compound & space group & system & theory & remark & result \\
\hline
Cu4CoSc2AlF24 & P2/m & - & r²SCAN+U & the magnetic order is undecided & maximum on-site magnetic moment 3.14 μB; net magnetization 0.09 T; min(E$_{non}$-FM) − E$_{FM}$ -58.4 meV per magnetic atom \\
Mn$_2$CuGa(101) slab & No. 123 & - & r2SCAN meta-GGA & - & work function 4.2 eV \\
Y$_2$MnFeCl$_2$ & No. 156 & - & HSE06 hybrid DFT & - & calculated band gap in one spin channel 0.54 eV \\
Sr$_2$AgAl$_3$ & No. 8 & - & r2SCAN meta-GGA & - & stiffness matrix element C$_{44}$ 33.6 GPa; stiffness matrix element C$_{55}$ 19.2 GPa; stiffness matrix element C$_{66}$ 34.4 GPa; stiffness matrix element C$_{15}$ -2.3 GPa; stiffness matrix element C$_{25}$ 5.0 GPa; stiffness matrix element C$_{35}$ -5.6 GPa \\
Ag$_2$MgCl$_6$ & No. 14 & - & r²SCAN+rVV10 & - & CBM effective mass 2.80 mₑ \\
C$_8$H$_8$Br$_2$N$_4$O$_2$Re & No. 15 & - & r²SCAN+rVV10 & - & Re 5d orbital occupancy per atom 5.5; occupied Re 5d band center relative to the valence band maximum -2.90 eV; C 2p orbital occupancy per atom 2.6; occupied C 2p band center relative to the valence band maximum -5.99 eV; O 2p orbital occupancy per atom 4.5; occupied O 2p band center relative to the valence band maximum -6.54 eV \\
RhPt$_2$Zn$_4$ & No. 139 & neutral Rh on the Zn site, 28-atom supercell & r2SCAN meta-GGA & - & average nearest-neighbor outward relaxation at the defect site -0.013 Å; largest displacement of a host atom 0.151 Å \\
cubic SrTiO$_3$ & - & interstitial Cl & r²SCAN, against HSE06's band edges & - & donor level below the CBM 2.05 eV; acceptor energy level E$_A$ measured from the top of the valence band 1.59 eV; depth of the defect's deepest level from the nearer band edge 1.59 eV \\
Ni$_2$PtAl$_3$ & No. 123 & - & r2SCAN meta-GGA & - & 400–700 nm absorption cross section per volume of a sphere in water in the small-particle limit 21 μm²/μm³; 700–1350 nm absorption cross section per volume of a sphere in water in the small-particle limit 7.9 μm²/μm³ \\
BiMgSe$_2$ & No. 166 & - & r²SCAN+rVV10, from the Fermi surface & - & ⟨ħω_p⟩ 4.60 eV \\
Ca$_2$Ir$_5$InSi$_2$ & No. 127 & - & r2SCAN meta-GGA & - & absolute value of the nuclear quadrupole coupling constant of indium 122 MHz; highest In NQR frequency 20.3 MHz; principal component of the electric field gradient at the silicon site -1.73 ×10²¹ V/m² \\
YRh4Ga6 & P-6m2 & - & r2SCAN meta-GGA & - & ħω_p 4.31 eV; root mean square (RMS) electron velocity on the Fermi surface 5.73 ×10⁵ m/s; product of electrical resistivity ρ and carrier mean free path λ 16.2 ×10⁻¹⁶ Ω m²; minimum plasma energy ħω_p 2.98 eV; ħω_p (max) 6.17 eV; electrical resistivity times electron mean free path (ρ·λ) for transport along the best axis 8.47 ×10⁻¹⁶ Ω m² \\
SrFeAl9 & P63/mmc & - & r2SCAN meta-GGA & - & bulk modulus 77 GPa \\
PbCeCuSe4 & P21/m & - & r2SCAN meta-GGA & - & Cu 3d orbital occupancy per atom 9.6; E$_F$-referenced center of mass of the occupied Cu 3d partial DOS -2.38 eV; Se 4p orbital occupancy per atom 4.5; E$_F$-referenced center of mass of the occupied Se 4p partial DOS -2.66 eV \\
AuCuF$_6$(010) slab & No. 14 & 11.0 Å thick & vdW-DF2 & - & work function 9.0 eV \\
Cs3KAu6S5 & P31m & - & r²SCAN+rVV10 & - & principal component of the electric field gradient at the cesium site 4.55 ×10²¹ V/m²; asymmetry parameter of the electric field gradient at Cs 0.91; absolute value of the nuclear quadrupole coupling constant of cesium 0.377 MHz; highest Cs NQR frequency 0.074 MHz; principal component of the electric field gradient at the potassium site -1.42 ×10²¹ V/m²; asymmetry parameter of the electric field gradient at K 0.00 \\